[r²SCAN] InMg₂ (112̄0) (P6̄2m, no. 189): surface energy per unit area = 0.73 J m-2
[r²SCAN] Co3Pt2Pd2Ni (P-4m2): ΔH_f = -0.07 eV/atom
[HSEsol] Bi₂SY₃ (101̄0) (P3̄m1, no. 164), 14.6 Å film (remark: doubtful: it includes the strain energy of another functional's geometry): surface energy per unit area = 1.26 J m-2
[r2SCAN with spin–orbit coupling] Bi₄S₅Te (C2/m, no. 12), valence-band holes (remark: The undoped crystal's own electrons and holes change the coefficient by 10 μV/K or more up to 10¹⁸ per cm³ at 300 K, up to 10²⁰ at 600 K and up to 10²⁰ at 900 K, and the second set's often at heavier doping and lower temperature too. Those values, of which some even have their sign reversed, hang on the gap, and on giving electrons and holes the same relaxation time. r2SCAN usually makes a gap too narrow. HSE06 gives these bands a gap of 0.33 eV): maximum power factor per unit relaxation time (PF/τ) at 300 K = 19 ×10¹⁰ W/(m K² s), maximum power factor per unit relaxation time (PF/τ) at 600 K = 35 ×10¹⁰ W/(m K² s), maximum power factor per unit relaxation time (PF/τ) at 900 K = 42 ×10¹⁰ W/(m K² s)
[r2SCAN+rVV10] AgCeKS₃ (Cmcm, no. 63): energy above the ground-state hull = 0.0 meV/atom, cohesion energy = 4.45 eV/atom, crystallographic density D_x = 4.29 g/cm³
[r²SCAN] Rb2TlIrO4 (I-4m2): magnitude of m_s(Ir) with SOC = 0.64 μB, magnitude of m_s(O) with SOC = 0.20 μB, net spin magnetisation including spin-orbit coupling = 1.89 μB per formula unit
[ensemble Monte Carlo (on r2SCAN's valleys corrected by HSE06, with an input set by hand)] thallium gallium telluride (I4/mcm, no. 140), bands: hse06, direction: fastest, kelvin: 300, field: 20, length: 50, screening: 0.0275 (remark: with an input chosen by hand, with couplings borrowed from higher states): Monte Carlo electron mobility along the field = 95 cm2/V·s
[r²SCAN] GdRu3B2 (P6/mmm): abs(C_Q) for Ru = 71.0 MHz, maximum ruthenium nuclear quadrupole resonance (NQR) frequency = 18.9 MHz, electric field gradient V_zz at B = -0.15 ×10²¹ V/m², EFG asymmetry (B) = 0.00, abs(C_Q) for B = 0.145 MHz, maximum boron nuclear quadrupole resonance (NQR) frequency = 0.073 MHz
[DD-RSH-CAM] BaIn₂O₄ (P2₁/m, no. 11), Sn substituting for In, site 2e at 0.84 0.25 0.89: (1+/0) donor level above the valence band = 4.99 eV, (1+/0) donor level below the conduction band = 0.03 eV
[r2SCAN with HSE06 band edges] AuPb₂ on an AlGaAs₂(110) substrate (remark: this method failed its lab check): Schottky barrier Φ_n = 1.08 eV, Schottky barrier Φ_p = 0.66 eV
[HSE06] CaHAsO4·H2O (Pbcn), O vacancy (remark: further charges may be stable): (2+/0) transition level above the valence band = 3.39 eV, (2+/0) transition level below the conduction band = 2.88 eV
[r2SCAN+rVV10] Ag2MnSbSe4 (Pmn21): ⟨q_Bader⟩(Ag) = 0.33 e, ⟨q_Bader⟩(Mn) = 1.10 e, ⟨q_Bader⟩(Sb) = 1.04 e, ⟨q_Bader⟩(Se) = -0.70 e
[r²SCAN] Nb₃Zn₈Zr (P3m1, no. 156): bulk elastic modulus = 141 GPa
[LC-ωPBE] Br₂Ca₃ClP (P4/mmm, no. 123): atomic volume = 28.0 Å^3/atom
[r²SCAN] Cu₂TiZn₃ (P4/mmm, no. 123): spectral position of the reflectivity minimum = 440 nm, R at the reflectance dip = 45 %
[r2SCAN+U] layered LiFeO2 (R-3m): electron DOS mass m_de = 8.4 mₑ, N_C (300 K) = 6.1e+20 cm⁻³, splitting between the lowest CB and the next like-spin CB = 0.90 eV, hole effective mass m_p* = 2.8 mₑ, hole density-of-states effective mass = 6.4 mₑ, N_V (300 K) = 4.1e+20 cm⁻³
[r2SCAN+U] Co₂GaO₇Sr₂Y (Ima2, no. 46): B/G = 2.46, longitudinal sound velocity v_L = 5.66 km/s, shear sound velocity = 2.90 km/s, average speed of sound = 3.25 km/s, Debye temperature (Θ_D) = 408 K, κ_ph,min = 1.1 W/(m K)
[r2SCAN+rVV10] La6GeBi2Te3 (C2/m): density of electronic states g(E) within roughly 0.4 eV on either side of the Fermi level = 0.373 states/eV per atom
[r²SCAN] Hf₃V₈Zr (P3m1, no. 156) (remark: elastically unstable): stiffness coefficient c11 = 123 GPa, stiffness coefficient c12 = 140 GPa, stiffness coefficient c13 = 91.2 GPa, stiffness coefficient c33 = 142 GPa, stiffness coefficient c44 = 9.1 GPa, stiffness coefficient c14 = -1.3 GPa
[r²SCAN] Gd₄K₂Na₂Nb₂O₁₃ (C2/c, no. 15): bulk elastic modulus = 93 GPa
[PBEsol+DMFT] NiPd₅ (P6̄2m, no. 189): largest persistent d-electron local moment in the paramagnet = 0.820 μB, maximum equal-time d-shell moment = 1.054 μB
[r2SCAN+rVV10] C₁₃H₁₁BrO₂ (P2₁, no. 4): bulk elastic modulus = 14 GPa
[r2SCAN+U and HSE06] columbite-type NiV2O6 (Pbcn): centre of the most intense infrared absorption band = 718 cm-1, integrated intensity of the strongest infrared absorption band = 1966 km/mol, total intensity of the IR-active modes = 13239 km/mol, max. polar LO freq. = 918 cm-1
[r²SCAN] AuBaMg₁₁ (C2/m, no. 12): free-carrier plasma energy without interband screening = 4.19 eV, minimum unscreened plasma energy over polarizations = 3.83 eV, position of the lowest plasmon resonance = 10.04 eV, quasi-static Q_LSPR (−ε_1/ε_2) at 633 nm = 1.3, opaque-surface solar absorptance α_sol = 21 %, daylight transmission at 10 nm thickness = 25 %
[r²SCAN] HfLi₃Se₈Y₃ (R3̄m, no. 166): energy above the ground-state hull = 3 meV/atom, cohesion energy = 4.79 eV/atom, crystallographic density D_x = 5.02 g/cm³, formation energy per atom including spin-orbit coupling = -1.876 eV/atom
[r²SCAN] AgAuSe₄ (P2/c, no. 13), at 300 K: frequency at 50% cumulative lattice thermal conductivity = 24 cm-1, frequency at 90% cumulative lattice thermal conductivity = 61 cm-1
[r2SCANh] AgHg₂InS₄ (I4̄2m, no. 121), +3% uniaxial strain along [001], other dimensions held: calculated lowest direct band-gap energy E_dir = 0.831 eV, ΔE vs. the undeformed cell = 4.917 meV/atom, stress along the uniaxial loading direction (positive for tension) = 2.060 GPa
[r²SCAN] BiEuFO₂ (P2₁/m, no. 11): ΔH_f = -2.52 eV/atom
[PET-OMat-S (machine-learned potential)] AlSiSrZn₂ (I4mm, no. 107): VRH shear modulus G = 40.42 GPa, Young's modulus E in the Hill approximation = 97.06 GPa, second-order elastic constant C11 = 102.1 GPa, second-order elastic constant C12 = 18.95 GPa, second-order elastic constant C13 = 33.95 GPa, second-order elastic constant C33 = 111.3 GPa
[r²SCAN] Co₄Mo₂TaZr (P4̄m2, no. 115), on the lattice of TaNbCo4Mo2: calculated electronic band gap = 0.00 eV
[PBEsol+D3] indium sulfide (R3̄c, no. 167): wavenumber of the lowest-lying optical phonon at the Brillouin zone centre (negative if imaginary) = 58.99 cm-1
[r2SCAN with HSE06 band edges] HfO₈Ti₃ (P1̄, no. 2), Cl substituting for O, site 2i at 0.42 0.63 0.65 (remark: further charges may be stable): E_ZPL (hole capture, initial charge 0) = 3.52 eV, Franck–Condon relaxation energy on hole trapping by the 0 charge state = 0.53 eV, average vibrational quantum for hole capture by a center of charge 0 = 81 meV, S (Huang–Rhys, lower bound) for h⁺ capture at q = 0 = 6.6, classical activation barrier to radiationless hole capture at a centre of charge 0 = 4.20 eV, emission peak energy for radiative hole capture in charge state 0 = 2.99 eV